Task: estimate the r²SCAN result for Ca3UO6 (tricalcium uranate) (P21/c).
Answer: bulk modulus 113 GPa

Q: What does SevenNet-l3i5 (machine-learned potential) give for CrRh6Ru (P4/mmm)?
A: The bulk modulus is 257 GPa.